Calculated properties

Within DFT-r2SCAN, CoPd2 (space group I4/mmm) is found to have a percent a-axis strain at 1% volumetric strain of 0.31 and a percent expansion of the c axis for 1% volume expansion of 0.38. CaP3 (space group P-1) was studied in DFT-r2SCAN, where its percent a-axis strain at 1% volumetric strain equals 0.23, its relative change in lattice constant b (%) for a volume expansion of 1% equals 0.52 and its percent expansion of the c axis for 1% volume expansion equals 0.31. Sr5Cu2O8 (space group I4/mmm) was studied in DFT-r2SCAN, where its percent a-axis strain at 1% volumetric strain equals 0.31 and its percent expansion of the c axis for 1% volume expansion equals 0.37. Within DFT-r2SCAN, orthorhombic Y2TiO5 (space group Pnma) is found to have a percent a-axis strain at 1% volumetric strain of 0.42, a relative change in lattice constant b (%) for a volume expansion of 1% of 0.28 and a percent expansion of the c axis for 1% volume expansion of 0.30. D022 tantalum trialuminide was studied in DFT-r2SCAN, where its percent a-axis strain at 1% volumetric strain equals 0.33 and its percent expansion of the c axis for 1% volume expansion equals 0.34. thortveitite-type magnesium pyroarsenate was studied in DFT-r2SCAN, where its percent a-axis strain at 1% volumetric strain equals 0.43, its relative change in lattice constant b (%) for a volume expansion of 1% equals 0.38 and its percent expansion of the c axis for 1% volume expansion equals 0.25. CdAlSbTe (space group No. 160) was studied in r²SCAN+rVV10, where its percent a-axis strain at 1% volumetric strain equals 0.35 and its percent expansion of the c axis for 1% volume expansion equals 0.29. Within DFT-r2SCAN, brannerite-type copper metavanadate (space group No. 12) is found to have a percent a-axis strain at 1% volumetric strain of 0.15, a relative change in lattice constant b (%) for a volume expansion of 1% of 0.00 and a percent expansion of the c axis for 1% volume expansion of 0.48. TaVO4 (space group No. 109) was studied in r²SCAN+U, where its percent a-axis strain at 1% volumetric strain equals 0.35 and its percent expansion of the c axis for 1% volume expansion equals 0.30. Within r²SCAN+U, CrOF3 (chromium oxide trifluoride) (space group No. 76) is found to have a percent a-axis strain at 1% volumetric strain of 0.36 and a percent expansion of the c axis for 1% volume expansion of 0.27. TiSe5 (space group No. 63) was studied in r²SCAN+rVV10, where its percent a-axis strain at 1% volumetric strain equals 0.11, its relative change in lattice constant b (%) for a volume expansion of 1% equals 0.69 and its percent expansion of the c axis for 1% volume expansion equals 0.20.